Q: What does r²SCAN give for LiInAs (space group P3̄m1)?
A: The Vzz(Li) is -0.042 ×10²¹ V/m², the asymmetry parameter η of the Li EFG tensor is 0.00, the Li quadrupolar coupling constant CQ (absolute value) is 0.041 MHz, the highest nuclear quadrupole resonance frequency of lithium is 0.020 MHz, the Vzz(In) is -11.1 ×10²¹ V/m² and the asymmetry parameter η of the In EFG tensor is 0.00.

Q: What does r²SCAN give for Ca₄ZrTa₃N₈ (space group R3̄m)?
A: The Vzz(Zr) is 1.79 ×10²¹ V/m², the asymmetry parameter η of the Zr EFG tensor is 0.00, the Zr quadrupolar coupling constant CQ (absolute value) is 7.61 MHz, the highest nuclear quadrupole resonance frequency of zirconium is 2.28 MHz, the Vzz(Ta) is 5.24 ×10²¹ V/m² and the asymmetry parameter η of the Ta EFG tensor is 0.22.

Q: What does r²SCAN give for La(CN2)Br (space group P21/m)?
A: The Vzz(Br) is 7.82 ×10²¹ V/m², the asymmetry parameter η of the Br EFG tensor is 0.73, the Br quadrupolar coupling constant CQ (absolute value) is 58.4 MHz and the highest nuclear quadrupole resonance frequency of bromine is 31.7 MHz.

Q: What does r²SCAN give for Sc₇Pd₂TeSe (space group Imm2)?
A: The Vzz(Te) is -8.92 ×10²¹ V/m², the asymmetry parameter η of the Te EFG tensor is 0.36, the Vzz(Se) is 0.94 ×10²¹ V/m² and the asymmetry parameter η of the Se EFG tensor is 0.11.